Simulation summary

MACE-MPA-0 (machine-learned potential) gives Sc3AlN4 [I4/mmm] a unit cell volume of 172.5 Å³ and a number of formula units Z of 2.

MEAM (force field) predicts that cubic Co<sub>4</sub>Mn<sub>3</sub>Fe [Im-3m] has a cell volume (16 atoms) of 183.3 Å³.

BEEF-vdW gives orthorhombic Sr<sub>6</sub>Cu<sub>2</sub>AuBi<sub>3</sub> [Immm] a unit cell volume (24 atoms) of 789.0 Å³.

MS1 gives tetragonal FePtNiCu [I-4m2] a cell volume (8 atoms) of 97.83 Å³ and a volume per atom of 12.23 Å³.

r2SCAN meta-GGA gives hexagonal Sr<sub>2</sub>RhGa<sub>3</sub> [P6<sub>3</sub>/mmc] a unit cell volume (Z = 2) of 256.3 Å³.

OFR2 predicts that β-TeO<sub>3</sub> has a cell volume V (hexagonal axes, Z = 6) of 277.5 Å³.

DFT (PBEsol) gives tetragonal Cs<sub>2</sub>SrCdSb<sub>2</sub> [P-4m2] a conventional cell volume (6 atoms) of 238.7 Å³ and a volume per atom of 39.78 Å³.

HSE06 hybrid DFT gives cubic PtCo<sub>3</sub>Al<sub>4</sub> [Im-3m] (remark: doubtful) a cell volume of 204.7 Å³, a number of atoms in the cell of 16 and a volume per atom of 12.79 Å³.